Calculated properties

- CrPt8 (I4/mmm): r²SCAN E_f -0.2 eV atom⁻¹
- Mg₄IrCu (#97): r²SCAN unscreened plasma frequency 2.6 eV, rms Fermi velocity 0.52 ×10⁶ m/s, density of states at the Fermi level for both spins 0.18 per eV per atom, electron-phonon coupling strength 0.12, transport e-ph coupling strength (λtr) 0.12, phonon energy at 50% of the integrated transport EPC strength λtr 15 meV
- amorphous Si71Sr29 oxynitride with 52% N: r2SCAN with HSE06's shift (remark: a learned potential made the glass) calculated optical band gap (Tauc) 4.730 eV, refractive index n at λ = 633 nm 1.801
- NaGd2OsO6 (P21/c): HSE calculated electronic band gap 2.6 eV
- LiCd₂InTe₂Se₂ (#42): GGA-PBEsol E_f -0.6 eV atom⁻¹
- Rb₄B₉Se₉ (#2): r2SCAN+SOC valence-band spin splitting 0.00 meV, valence-band spin-splitting coefficient α 0.00 eV Å, conduction-band spin splitting 0.00 meV, conduction-band spin-splitting coefficient α 0.00 eV Å
- Ca3Ir4Si4 (I-43m): r²SCAN modulus of elasticity in shear 59.5 GPa, modulus of elasticity 157 GPa, transverse contraction ratio 0.32, density ρ 8.14 g/cm^3, bulk modulus (K) 145 GPa, Ranganathan–Ostoja-Starzewski anisotropy index 0.03
- ZrSnO₄ (#47): rigid-ion Morse (force field) cell volume per atom 12 Å³/atom
- MnCo₂PtN (#123): r²SCAN EFG tensor eigenvalue Vzz for Mn -2.39 ×10²¹ V/m², quadrupole asymmetry parameter for manganese 0.00, abs(CQ) for Mn 19.0 MHz, highest NQR transition frequency for Mn 5.71 MHz, EFG tensor eigenvalue Vzz for Co -1.74 ×10²¹ V/m², quadrupole asymmetry parameter for cobalt 0.68
- Al₂SeS (#160): GAM harmonic mean of the directional hole effective masses 0.603 mₑ
- Ba₂Ni₂Ag (#71): r²SCAN EFG tensor eigenvalue Vzz for Ba 6.18 ×10²¹ V/m², quadrupole asymmetry parameter for barium 0.54, abs(CQ) for Ba 35.3 MHz, highest NQR transition frequency for Ba 18.5 MHz, EFG tensor eigenvalue Vzz for Ni 4.54 ×10²¹ V/m², quadrupole asymmetry parameter for nickel 0.68
- body-centered tetragonal In(101)/tetragonal NbO₂(100): r2SCAN+rVV10 shortest interatomic distance across the interface 2.33 Å, interface dipole barrier 0.0928 eV
- Ra₂SrReO₆ (#148): r²SCAN unsigned on-site spin magnetic moment (Re, w/ SOC) 0.41 μB, net spin magnetic moment including spin–orbit interaction 0.92 μB per formula unit
- BaIr4Sn6 (I-42m), neutral Ba vacancy, Ba-rich: r²SCAN unrelaxed formation energy E_f 3.05 eV, change in net magnetisation 0.0 μB
- KNa2FeO3 (Pnma): r2SCAN+U EFG tensor eigenvalue Vzz for K -3.42 ×10²¹ V/m², quadrupole asymmetry parameter for potassium 0.11, abs(CQ) for K 4.98 MHz, highest NQR transition frequency for K 2.50 MHz, EFG tensor eigenvalue Vzz for Na 1.22 ×10²¹ V/m², quadrupole asymmetry parameter for sodium 0.50
- RbAmPo₂ (#166): r2SCAN+rVV10 Rb 4p orbital occupancy per atom 6.0, DOS-weighted average of E − EF over occupied Rb 4p states -11.33 eV, Am 6d orbital occupancy per atom 1.9, DOS-weighted average of E − EF over occupied Am 6d states -2.95 eV, Am 5f orbital occupancy per atom 6.6, DOS-weighted average of E − EF over occupied Am 5f states -0.63 eV
- La₃Ru₂Ga₉ (#71): r²SCAN reflectivity for light of wavelength 450 nm 53 %, reflectivity for light of wavelength 550 nm 58 %, reflectivity for light of wavelength 633 nm 51 %, reflectivity for light of wavelength 650 nm 52 %
- Bi₅Ir₂O₁₂ (#12): r²SCAN visible light transmittance of a film 10 nm thick 74 %, plasmonic FOM (−Re ε/Im ε) at 633 nm 0.00, reflectance R at λ = 633 nm 20 %, ΔR between polarizations at 633 nm 11 points, mean interband contribution to Im ε between 800 and 2500 nm 7.4, mean absorption cross section per unit volume of a small sphere in water at wavelengths from 700 to 1350 nm 8.7 μm² per μm³
- Sr₁₃Pd₂ (#2): r²SCAN E_f -0.2 eV atom⁻¹
- Ba₂Ni₅Ga₄ (#69): r²SCAN average atomic basin volume of barium from Bader analysis 25.0 Å^3, average atomic basin volume of nickel from Bader analysis 16.5 Å^3, average atomic basin volume of gallium from Bader analysis 17.2 Å^3
- TiNbN₂ (#194), neutral N monovacancy, N-rich limit: r²SCAN ΔEf 2.5 eV
- Mg₄Pt₂InGe (#187): r²SCAN volume-normalized absorption cross section of a small nanosphere in water (400–700 nm) 17 μm²/μm³, volume-normalized absorption cross section of a small nanosphere in water (700–1350 nm) 4.1 μm²/μm³
- Sc₂SbO (#59): r2SCAN with the coupling to phonons Sommerfeld constant γ from r2SCAN 5.18 mJ/(mol K²)
- Zn₃TiVN₅ (#4): r²SCAN modulus of elasticity in shear 65 GPa, modulus of elasticity 172 GPa
- ZrCu2Zn3 (P6/mmm): r²SCAN worst-axis resistivity scaling figure of merit ρ0 × λ 19.0 ×10⁻¹⁶ Ω m²
- RuZn5 (Immm): r²SCAN reflectivity for light of wavelength 450 nm 46 %, reflectivity for light of wavelength 550 nm 42 %, reflectivity for light of wavelength 633 nm 43 %, reflectivity for light of wavelength 650 nm 44 %
- BaRh₂In (112̄0) surface (#166), 4.6-Å-thick slab: HSE calculated electronic band gap 0.0 eV
- 1T-SnSe₂: HSE06+D3 effective mass of electrons 0.36 mₑ; vs measured: electron mass 0.4 m_e (single crystal, effective mass, n-type, uncertainty 0.2)
- cubic BaS(100)/cubic SrO(100): r2SCAN+rVV10 work of separation W_sep 0.442 J/m2, shortest interatomic distance across the interface 2.92 Å, interface dipole barrier 0.328 eV
- BaLa₃ (#123): r²SCAN optical dielectric constant (real part, 633 nm) -9.8, imaginary permittivity ε″ at 633 nm 18
- orthorhombic ZrGe₂(010)/trigonal ZrS₂(0001): r2SCAN+rVV10 shortest interatomic distance across the interface 2.56 Å, interface dipole barrier -1.69 eV
- Li₃NbSeTe₃ (#160): HSE effective mass of electrons 1.35 mₑ